C8H12N2O6 (space group P2_1/c, monoclinic) was studied in r2SCAN with spin–orbit coupling, where its SOC-induced valence-band spin splitting equals 0.00 meV, its coefficient α of the SOC-induced valence-band spin splitting equals 0.00 eV Å, its spin splitting of the conduction band equals 0.00 meV and its conduction-band spin-splitting coefficient α equals 0.00 eV Å.
the magnesium aluminum selenide MgAl2Se4 (space group R-3m, rhombohedral) was studied in r2SCAN with spin–orbit coupling, where its SOC-induced valence-band spin splitting equals 0.00 meV, its coefficient α of the SOC-induced valence-band spin splitting equals 0.00 eV Å, its spin splitting of the conduction band equals 0.00 meV and its conduction-band spin-splitting coefficient α equals 0.00 eV Å.
C8H18Cl4Si2 (space group P-1, triclinic) was studied in r2SCAN with spin–orbit coupling, where its SOC-induced valence-band spin splitting equals 0.00 meV, its coefficient α of the SOC-induced valence-band spin splitting equals 0.00 eV Å, its spin splitting of the conduction band equals 0.00 meV and its conduction-band spin-splitting coefficient α equals 0.00 eV Å.
CsSO3F (space group P2_1/c, monoclinic) was studied in r2SCAN with spin–orbit coupling, where its SOC-induced valence-band spin splitting equals 0.00 meV, its coefficient α of the SOC-induced valence-band spin splitting equals 0.00 eV Å, its spin splitting of the conduction band equals 0.00 meV and its conduction-band spin-splitting coefficient α equals 0.00 eV Å.
C5H5F3N2O3 (space group P2_1/c, monoclinic) was studied in r2SCAN with spin–orbit coupling, where its SOC-induced valence-band spin splitting equals 0.00 meV, its coefficient α of the SOC-induced valence-band spin splitting equals 0.00 eV Å, its spin splitting of the conduction band equals 0.00 meV and its conduction-band spin-splitting coefficient α equals 0.00 eV Å.
Sr2VO7P (space group Cm, monoclinic) was studied in r2SCAN with spin–orbit coupling, where its SOC-induced valence-band spin splitting equals 0.00 meV and its spin splitting of the conduction band equals 0.00 meV.
ordered SiTe1.5S0.5 (space group Cm, monoclinic) was studied in r2SCAN with spin–orbit coupling, where its SOC-induced valence-band spin splitting equals 32 meV, its spin splitting of the conduction band equals 3 meV and its conduction-band spin-splitting coefficient α equals 0.12 eV Å.
C12H6O2S2 (space group P2_1/c, monoclinic) was studied in r2SCAN with spin–orbit coupling, where its SOC-induced valence-band spin splitting equals 0.00 meV, its coefficient α of the SOC-induced valence-band spin splitting equals 0.00 eV Å, its spin splitting of the conduction band equals 0.00 meV and its conduction-band spin-splitting coefficient α equals 0.00 eV Å.
Within r2SCAN with spin–orbit coupling, K2SnCl4·H2O (space group Pnma, orthorhombic) is found to have a SOC-induced valence-band spin splitting of 0.00 meV, a coefficient α of the SOC-induced valence-band spin splitting of 0.00 eV Å, a spin splitting of the conduction band of 0.00 meV and a conduction-band spin-splitting coefficient α of 0.00 eV Å.
Within r2SCAN with spin–orbit coupling, Ag2Ca3Si4O14 (space group C2/c, monoclinic) is found to have a SOC-induced valence-band spin splitting of 0.00 meV, a coefficient α of the SOC-induced valence-band spin splitting of 0.00 eV Å, a spin splitting of the conduction band of 0.00 meV and a conduction-band spin-splitting coefficient α of 0.00 eV Å.
GaGe3Cl7 (space group C2/m, monoclinic) was studied in r2SCAN with spin–orbit coupling, where its SOC-induced valence-band spin splitting equals 0.00 meV, its coefficient α of the SOC-induced valence-band spin splitting equals 0.00 eV Å, its spin splitting of the conduction band equals 0.00 meV and its conduction-band spin-splitting coefficient α equals 0.00 eV Å.
the rubidium potassium gallium arsenide RbK2GaAs2 (space group Ibam, orthorhombic) was studied in r2SCAN with spin–orbit coupling, where its SOC-induced valence-band spin splitting equals 0.00 meV, its coefficient α of the SOC-induced valence-band spin splitting equals 0.00 eV Å, its spin splitting of the conduction band equals 0.00 meV and its conduction-band spin-splitting coefficient α equals 0.00 eV Å.